{"formula": "monoclinic AuBiSb2", "sg": "C2/m", "xc": "r2SCAN+rVV10", "Bader partial charge averaged over Au sites [e]": -0.61, "Bader partial charge averaged over Bi sites [e]": 0.44, "Bader partial charge averaged over Sb sites [e]": 0.08}
{"formula": "TaGa3", "sg": "Imm2", "xc": "r²SCAN", "Bader partial charge averaged over Ta sites [e]": 0.68, "Bader partial charge averaged over Ga sites [e]": -0.23}
{"formula": "hexagonal Y10Ga3As3", "sg": "P-62m", "xc": "r²SCAN", "Bader partial charge averaged over Y sites [e]": 1.39, "Bader partial charge averaged over Ga sites [e]": -2.34, "Bader partial charge averaged over As sites [e]": -2.07}
{"formula": "Na3Y(BO3)2", "sg": "P21/c", "xc": "r²SCAN", "Bader partial charge averaged over Na sites [e]": 0.88, "Bader partial charge averaged over Y sites [e]": 2.26, "Bader partial charge averaged over B sites [e]": 2.39, "Bader partial charge averaged over O sites [e]": -1.62}
{"formula": "monoclinic NaTlCdTe2", "sg": "C2/m", "xc": "r2SCAN+rVV10", "Bader partial charge averaged over Na sites [e]": 0.83, "Bader partial charge averaged over Tl sites [e]": 0.44, "Bader partial charge averaged over Cd sites [e]": 0.57, "Bader partial charge averaged over Te sites [e]": -0.92}
{"formula": "tetragonal Bi2PdO4", "sg": "I4cm", "xc": "r²SCAN", "Bader partial charge averaged over Bi sites [e]": 1.78, "Bader partial charge averaged over Pd sites [e]": 0.92, "Bader partial charge averaged over O sites [e]": -1.12}
{"formula": "tetragonal Ba4Mg3Ag", "sg": "P4/mmm", "xc": "r²SCAN", "Bader partial charge averaged over Ba sites [e]": 0.96, "Bader partial charge averaged over Mg sites [e]": -0.87, "Bader partial charge averaged over Ag sites [e]": -1.24}
{"formula": "monoclinic SrIn3Bi3", "sg": "P2_1/m", "xc": "r2SCAN+rVV10", "Bader partial charge averaged over Sr sites [e]": 1.38, "Bader partial charge averaged over In sites [e]": 0.03, "Bader partial charge averaged over Bi sites [e]": -0.49}
{"formula": "CoGe2", "sg": "Fm-3m", "xc": "r²SCAN", "Bader partial charge averaged over Co sites [e]": -0.35, "Bader partial charge averaged over Ge sites [e]": 0.17}
{"formula": "ScPt9Ga2", "sg": "P4/mmm", "xc": "r²SCAN", "Bader partial charge averaged over Sc sites [e]": 1.72, "Bader partial charge averaged over Pt sites [e]": -0.41, "Bader partial charge averaged over Ga sites [e]": 0.98}
{"formula": "La3YGa4", "sg": "P4/mmm", "xc": "r²SCAN", "Bader partial charge averaged over La sites [e]": 1.19, "Bader partial charge averaged over Y sites [e]": 1.48, "Bader partial charge averaged over Ga sites [e]": -1.26}
{"formula": "orthorhombic CrAl2", "sg": "Cmcm", "xc": "r²SCAN", "Bader partial charge averaged over Cr sites [e]": -0.65, "Bader partial charge averaged over Al sites [e]": 0.32}
{"formula": "monoclinic Ni3GaSn5", "sg": "C2/m", "xc": "r²SCAN", "Bader partial charge averaged over Ni sites [e]": -0.62, "Bader partial charge averaged over Ga sites [e]": 0.27, "Bader partial charge averaged over Sn sites [e]": 0.32}
{"formula": "CaLaH5", "sg": "I41md", "xc": "r²SCAN", "Bader partial charge averaged over Ca sites [e]": 1.51, "Bader partial charge averaged over La sites [e]": 1.84, "Bader partial charge averaged over H sites [e]": -0.67}
{"formula": "NdCuO2", "sg": "R-3m", "xc": "r²SCAN", "Bader partial charge averaged over Nd sites [e]": 2.20, "Bader partial charge averaged over Cu sites [e]": 0.52, "Bader partial charge averaged over O sites [e]": -1.36}
{"formula": "trigonal CdInNpBr6", "sg": "P-31c", "xc": "r2SCAN+U", "Bader partial charge averaged over Cd sites [e]": 1.10, "Bader partial charge averaged over In sites [e]": 0.79, "Bader partial charge averaged over Np sites [e]": 2.01, "Bader partial charge averaged over Br sites [e]": -0.65}
{"formula": "HfPd9Bi2", "sg": "P4/mmm", "xc": "r²SCAN", "Bader partial charge averaged over Hf sites [e]": 1.86, "Bader partial charge averaged over Pd sites [e]": -0.34, "Bader partial charge averaged over Bi sites [e]": 0.61}
{"formula": "orthorhombic Sr2Au3Bi", "sg": "Fmmm", "xc": "r²SCAN", "Bader partial charge averaged over Sr sites [e]": 1.47, "Bader partial charge averaged over Au sites [e]": -0.78, "Bader partial charge averaged over Bi sites [e]": -0.60}
{"formula": "cubic Ra2YIrO6", "sg": "Fm-3m", "xc": "r²SCAN", "Bader partial charge averaged over Ra sites [e]": 1.61, "Bader partial charge averaged over Y sites [e]": 2.18, "Bader partial charge averaged over Ir sites [e]": 2.02, "Bader partial charge averaged over O sites [e]": -1.24}
{"formula": "hexagonal Y2ZnIn3", "sg": "P6_3/mmc", "xc": "r²SCAN", "Bader partial charge averaged over Y sites [e]": 1.49, "Bader partial charge averaged over Zn sites [e]": -0.51, "Bader partial charge averaged over In sites [e]": -0.83}
{"formula": "triclinic ScPSe3S", "sg": "P-1", "xc": "r2SCAN+rVV10", "Bader partial charge averaged over Sc sites [e]": 1.81, "Bader partial charge averaged over P sites [e]": 0.73, "Bader partial charge averaged over Se sites [e]": -0.56, "Bader partial charge averaged over S sites [e]": -0.88}
{"formula": "ZrFe5Ga7", "sg": "Imm2", "xc": "r²SCAN", "Bader partial charge averaged over Zr sites [e]": 1.50, "Bader partial charge averaged over Fe sites [e]": -0.08, "Bader partial charge averaged over Ga sites [e]": -0.16}
{"formula": "orthorhombic Nb6InSn", "sg": "Amm2", "xc": "r²SCAN", "Bader partial charge averaged over Nb sites [e]": 0.28, "Bader partial charge averaged over In sites [e]": -0.71, "Bader partial charge averaged over Sn sites [e]": -0.96}
{"formula": "monoclinic Fe2AsP3", "sg": "Pm", "xc": "r²SCAN", "Bader partial charge averaged over Fe sites [e]": 0.35, "Bader partial charge averaged over As sites [e]": -0.06, "Bader partial charge averaged over P sites [e]": -0.21}
{"formula": "orthorhombic C14H18Br4GeN2", "sg": "Cmce", "xc": "r2SCAN+rVV10", "Bader partial charge averaged over N sites [e]": -1.39, "Bader partial charge averaged over H sites [e]": 0.07, "Bader partial charge averaged over Ge sites [e]": 1.73, "Bader partial charge averaged over C sites [e]": 0.14, "Bader partial charge averaged over Br sites [e]": -0.51}
{"formula": "FeRh4Al3", "sg": "P4/mmm", "xc": "r²SCAN", "Bader partial charge averaged over Fe sites [e]": 0.73, "Bader partial charge averaged over Rh sites [e]": -1.72, "Bader partial charge averaged over Al sites [e]": 2.05}
{"formula": "trigonal CaMnSbO6", "sg": "P-31c", "xc": "r2SCAN+U", "Bader partial charge averaged over Ca sites [e]": 1.67, "Bader partial charge averaged over Mn sites [e]": 2.04, "Bader partial charge averaged over Sb sites [e]": 3.05, "Bader partial charge averaged over O sites [e]": -1.13}
{"formula": "hexagonal CaAl2Ge2", "sg": "P6_3/mmc", "xc": "r²SCAN", "Bader partial charge averaged over Ca sites [e]": 1.41, "Bader partial charge averaged over Al sites [e]": 1.78, "Bader partial charge averaged over Ge sites [e]": -2.49}
{"formula": "tetragonal Ba2Mn3As2O2", "sg": "I4/mmm", "xc": "r²SCAN", "Bader partial charge averaged over Ba sites [e]": 1.43, "Bader partial charge averaged over Mn sites [e]": 0.97, "Bader partial charge averaged over As sites [e]": -1.47, "Bader partial charge averaged over O sites [e]": -1.41}
{"formula": "Nb2Fe3Ge", "sg": "P63/mmc", "xc": "r²SCAN", "Bader partial charge averaged over Nb sites [e]": 0.86, "Bader partial charge averaged over Fe sites [e]": -0.29, "Bader partial charge averaged over Ge sites [e]": -0.83}
{"formula": "K4AtBr3", "sg": "Cmmm", "xc": "r2SCAN+rVV10", "Bader partial charge averaged over K sites [e]": 0.83, "Bader partial charge averaged over At sites [e]": -0.78, "Bader partial charge averaged over Br sites [e]": -0.85}
{"formula": "tetragonal Zr2FeRu", "sg": "P4/mmm", "xc": "r²SCAN", "Bader partial charge averaged over Zr sites [e]": 1.40, "Bader partial charge averaged over Fe sites [e]": -1.21, "Bader partial charge averaged over Ru sites [e]": -1.59}